DFT results

DFT (LDA) gives CuPt-ordered InAlP2 a cell volume (hexagonal axes) of 271.0 Å³ and a number of formula units Z of 3.
r2SCAN+rVV10 gives InGaSe2 (P-3m1, no. 164) a unit cell volume of 216.1 Å³, a number of atoms in the cell of 8 and a volume per atom of 27.02 Å³.
DFT (r2SCAN) predicts that CaAl2Si2 (P-3m1, no. 164) has a unit cell volume (5 atoms) of 105.4 Å³.
PET-MAD-S 1.6 (machine-learned potential) predicts that SnGe4Se2Te3 (Cm) has a unit-cell volume of 547.6 Å³ and a number of atoms in the cell of 20.
PET-OMat-S (machine-learned potential) gives IrCoGeSi (P21) a unit cell volume of 106.7 Å³ and a number of atoms in the cell of 8.
SOGGA gives Sc6Pb2S (P-3m1) a cell volume V (9 atoms) of 194.7 Å³ and a volume per atom of 21.63 Å³.
DFT (r2SCAN) gives Cs2Cu(SeO3)2 (C2/m, no. 12) a conventional cell volume of 469.9 Å³ and a number of formula units Z of 2.
vdW-DF-cx gives SrNb2Se6 (P-31m, no. 162) a conventional cell volume of 248.3 Å³ and a number of atoms in the cell of 9.
DFT (r2SCAN) gives SnNb3S6 (R-3m, no. 166) a cell volume V (hexagonal axes, 30 atoms) of 614.1 Å³ and a volume per atom of 20.47 Å³.
DFT (PBE) predicts that beta-quartz GeO2 has a cell volume V of 151.6 Å³ and a number of atoms in the cell of 9.
PET-MAD-S 1.6 (machine-learned potential) gives W2MoSiGe5 (C2, no. 5) a cell volume (18 atoms) of 263.6 Å³ and a volume per atom of 14.65 Å³.
DFT (r2SCAN) predicts that BiHg2Cl5 (Pmc21) has a unit cell volume of 516.8 Å³ and a number of formula units Z of 2.
DFT (PBEsol) predicts that HfCr2N (Amm2, no. 38) has a conventional cell volume of 103.7 Å³ and a number of formula units Z of 2.
DFT (PBEsol) predicts that In2B2P3As (R3m, no. 160) has a unit-cell volume (hexagonal axes) of 430.3 Å³, a number of formula units Z of 3 and a volume per atom of 17.93 Å³.
DFT (r2SCAN) gives B3AlN4 (Amm2, no. 38) a volume of the conventional unit cell (Z = 2) of 112.6 Å³ and a volume per atom of 7.039 Å³.
DFT (PBE) gives Zr9Cr4Ni (P63/mmc) a cell volume (28 atoms) of 526.1 Å³ and a volume per atom of 18.79 Å³.
PET-OMat-S (machine-learned potential) predicts that BaLa2ZrO6 (P21/c, no. 14) has a cell volume V of 350.1 Å³ and a number of formula units Z of 2.
r2SCAN+rVV10 predicts that LuSeI (Pmmn, no. 59) has a unit cell volume (Z = 2) of 199.9 Å³ and a volume per atom of 33.31 Å³.
SevenNet-0 (machine-learned potential) predicts that Ta4IrCu3 (Pmmm, no. 47) has a volume of the unit cell of 122.4 Å³, a number of atoms in the cell of 8 and a volume per atom of 15.31 Å³.
DFT (r2SCAN) predicts that CaMgZnGa2 (I-4m2, no. 119) has a cell volume V of 204.5 Å³ and a number of atoms in the cell of 10.
r2SCAN+rVV10 gives MgYIr4 (F-43m, no. 216) a unit-cell volume (24 atoms) of 407.4 Å³ and a volume per atom of 16.98 Å³.
DFT (r2SCAN) gives FeBe4Zn (F-43m, no. 216) a unit-cell volume of 222.0 Å³, a number of formula units Z of 4 and a volume per atom of 9.250 Å³.
DFT (r2SCAN) gives CaAgF4 (I4/mcm) a cell volume V of 328.1 Å³ and a number of atoms in the cell of 24.
DFT (r2SCAN) gives Mg2Pd3In (P-3m1, no. 164) a conventional cell volume of 97.86 Å³ and a number of formula units Z of 1.
rigid-ion Morse (force field) predicts that TiSn3O8 (P3m1, no. 156) has a unit-cell volume (12 atoms) of 329.5 Å³.
r2SCAN+rVV10 gives CuAuCl4 (C2/c, no. 15) a unit cell volume (Z = 4) of 602.4 Å³.
PET-OMAD-S (machine-learned potential) gives Pb2HgH6 (I4/mmm, no. 139) a unit-cell volume (18 atoms) of 218.8 Å³.
DFT (PBE) gives Pr12Ni6Pb (Im-3, no. 204) a unit cell volume (Z = 2) of 1047 Å³ and a volume per atom of 27.56 Å³.
DFT (r2SCAN) predicts that InGaAl2P2As2 (Cm, no. 8) has a unit cell volume (16 atoms) of 365.6 Å³.
DFT (PBE) predicts that Cs2CuNbSe4 (Fddd) has a unit cell volume (Z = 8) of 2282 Å³.
PET-OMat-S (machine-learned potential) gives Nb2Ru (P-3m1, no. 164) a cell volume of 100.2 Å³ and a number of atoms in the cell of 6.
DFT (LDA) predicts that IrNi (R-3m, no. 166) has a unit-cell volume (hexagonal axes, Z = 3) of 72.98 Å³.